Calculated properties

- monoclinic Sr₃Ce₂HfN₆ [C2/m]: r2SCAN Ce-site Vzz 19.3 ×10²¹ V/m², EFG asymmetry (Ce) 0.01, Hf-site Vzz 7.43 ×10²¹ V/m², EFG asymmetry (Hf) 0.05, magnitude of e²qQ/h at the Hf site 605 MHz, max. NQR freq. (Hf) 130 MHz
- rhombohedral CsTl₂LaF₆ [R3]: r2SCAN electron density-of-states effective mass 1.4 m₀, conduction-band effective DOS at 300 K 4.2e+19 cm^-3, energy difference between the first and second conduction bands 0.73 eV, hole effective mass 5.4 m₀, hole density-of-states effective mass 5.6 m₀, effective density of states at the valence band edge at 300 K 3.4e+20 cm^-3
- AgCrZrS4 [Cm]: r2SCAN shifted to the HSE06 gap n (λ = 589 nm, E nearly ⊥ bc) 3.29, refractive index n for 589 nm light polarised at 5° to the c axis 3.84, refractive index along the b axis at 589 nm 4.02
- monoclinic Cu₂CdSiSe₂S₂ [C2]: HSE06 V/N 21.0 A^3/atom
- monoclinic KAcZnS₃ [P2₁/m]: r2SCAN+rVV10 effective mass of electrons along the crystallographic b axis 0.27 m₀, CB effective mass me* at 19° from the a* direction 0.65 m₀, me* (19° from [001]) 1.4 m₀
- monoclinic Ga(SO₄)F [C2/c]: r2SCAN optical dielectric constant 2.66, ionic dielectric constant 4.20, index of refraction (n) 1.63, birefringence Δn 0.055, optical reflectivity at photon energies below Eg 0.057, electronic polarizability 6.66 Å³ per formula unit
- hexagonal HfMnGa [P6₃/mmc]: r2SCAN hafnium 5d density of states at the Fermi energy per eV per hafnium atom 0.55, manganese 3d density of states at the Fermi energy per eV per manganese atom 0.46, gallium 4s density of states at the Fermi energy per eV per gallium atom 0.007, gallium 4p density of states at the Fermi energy per eV per gallium atom 0.12
- monoclinic Bi₂In₂Sb₂Te₉ [Cm], ultrathin sheet, 1 monolayer: PBEsol+D3 calculated band-gap energy 0.32 eV
- tetragonal Ta₄Ru₅Sn [P4/mmm]: r2SCAN average net Bader charge per Ta atom 1.23 e, average net Bader charge per Ru atom -1.08 e, average net Bader charge per Sn atom 0.49 e
- tetragonal BaCe₂CoS₅ [I4/mcm]: r2SCAN ΔHf -2.03 eV/atom
- rhombohedral InGeTe₃ [R3̄]: r2SCAN + SOC (remark: The undoped crystal's own electrons and holes change the coefficient by 10 μV/K or more up to 10¹⁹ per cm³ at 900 K, and the second set's often at heavier doping and lower temperature too. Those values hang on the gap, and on giving electrons and holes the same relaxation time. r2SCAN usually makes a gap too narrow. HSE06 gives these bands a gap of 0.95 eV) σa/τ (undoped, 600 K) 0.0077 ×10¹⁸ per Ω m s, σa/τ (undoped, 900 K) 0.16 ×10¹⁸ per Ω m s, c-axis electrical conductivity per relaxation time σ/τ of the undoped material at 600 K 0.0035 ×10¹⁸ per Ω m s, c-axis electrical conductivity per relaxation time σ/τ of the undoped material at 900 K 0.085 ×10¹⁸ per Ω m s
- tetragonal Y₂Fe₃Si₅ [P4/mnc]: r2SCAN Fe–Si nearest-neighbor distance 2.31 Å, Y–Si nearest-neighbor distance 2.75 Å
- monoclinic Ca₂TiNbN₄ [P2/m]: r2SCAN average net Bader charge per Ca atom 1.38 e, average net Bader charge per Ti atom 2.00 e, average net Bader charge per Nb atom 2.27 e, average net Bader charge per N atom -1.76 e
- tetragonal Si₅C [I4̄m2]: PBEsol+D3(BJ) near-Fermi-level density of states (DOS, window half-width ≈ 0.2 eV) 0.055 states/eV per atom
- MgZnTeSe [R3m]: Boltzmann equation in r2SCAN+rVV10 wave-like tunneling fraction of the lattice thermal conductivity at 300 K from the Boltzmann transport equation with r2SCAN 0.50 %, ratio of maximum to minimum directional lattice thermal conductivity at 300 K from the Boltzmann transport equation with the r2SCAN functional 1.37, lattice thermal conductivity along the least conductive direction at 300 K (BTE, r2SCAN) 11.01 W m⁻¹ K⁻¹, average phonon linewidth-to-frequency ratio at 300 K from the Boltzmann transport equation with r2SCAN 0.87 %, average κ_lat (r2SCAN+vdW, 300 K) 13.7 W m⁻¹ K⁻¹
- orthorhombic LaPtIn [Pnma]: r2SCAN DOS(EF) 0.50 per eV per atom
- hexagonal Nb₃VSe₆ [P6₃22], (0001)-oriented surface, terminated by half a plane of V, with 3 Se beneath: r2SCAN half the trace of the surface stress tensor (tensile positive) 0.2 N/m
- orthorhombic Si₂N₂O (disilicon dinitride oxide) [Cmc2₁], nearest-neighbor N_O–F_O pair: HSE06 metastable E(-/0) - E_VBM 5.21 eV, metastable E_CBM - E(-/0) 1.40 eV
- tetragonal sodium tetrathiophosphate [P4̄2₁c], (0 0 1)-oriented surface, terminated by 2 S, with Na beneath, from the bulk band edges: HSE06 surface ionisation energy 6.30 eV
- cubic Ba₂NiReO₆ [Fm3̄m]: r2SCAN+U DOS(EF) 0.49 per eV per atom
- orthorhombic MgRhSi₂ [Cmcm]: r2SCAN V/N 15.1 A^3/atom
- rhombohedral YCr(BO₃)₂ [R3̄], temperature: 300: Boltzmann equation in the hybrid HSE06 (remark: without scattering by spins) average lattice thermal conductivity at 300 K from the Boltzmann transport equation (HSE06) 12.96 W m⁻¹ K⁻¹, lattice thermal conductivity along the least conductive direction at 300 K (BTE, HSE06) 11.37 W m⁻¹ K⁻¹, ratio of maximum to minimum directional lattice thermal conductivity at 300 K from the Boltzmann transport equation with HSE06 1.21
- cubic AuZr₂S₄ [Fd3̄m]: r2SCAN per-atom electron population of the occupied Au(5d) states 9.6, occupied Au 5d band center relative to the Fermi level -4.33 eV, per-atom electron population of the occupied Zr(4d) states 2.7, per-atom electron population of the occupied S(3p) states 4.7, occupied S 3p band center relative to the Fermi level -4.52 eV
- Zr6Fe16Si7 [I4/mmm]: r2SCAN V/N 13.6 A^3/atom
- tetragonal ScZrRh₆ [P4/mmm]: r2SCAN closest Rh–Rh contact distance 2.75 Å, Sc–Rh nearest-neighbor distance 2.76 Å, Zr–Rh nearest-neighbor distance 2.77 Å
- AgTl2I3 [R-3], Br substituting for I (1-fold site), 1 in 18: r2SCAN substitution energy E_sub -0.28 eV
- NbGeW2Si2 [Amm2]: RPA@r2SCAN ΔHf 0.15 eV/atom
- monoclinic BaHfGe₂O₇ [C2], 600 K: r2SCAN a-axis lattice thermal conductivity of a single 100 nm grain 2.1 W m⁻¹ K⁻¹, intragrain lattice thermal conductivity along b for a grain size of 100 nm 1.3 W m⁻¹ K⁻¹, intragranular κ_lat along the c axis (grain size 100 nm) 2.1 W m⁻¹ K⁻¹
- cubic VWNbRu [F4̄3m]: r2SCAN (remark: doubtful) mean Fermi speed 2.784 10⁵ m/s
- K2SCl6 [C2/m]: r2SCAN (remark: doubtful) directional harmonic mean hole mass ⟨1/mh*⟩⁻¹ 1.907 m₀
- trigonal LaHfNbO₆ [P3̄1c]: PBEsol lowest ω_opt(Γ) (< 0 if imaginary) 65.32 cm-1, mean electronic dielectric constant ε∞ 4.723, directionally averaged long-wavelength refractive index 2.173, refractive index difference ne − no -0.199
- Pb5AuCl12 [C2/m]: r2SCAN+rVV10 ΔHf -1.19 eV/atom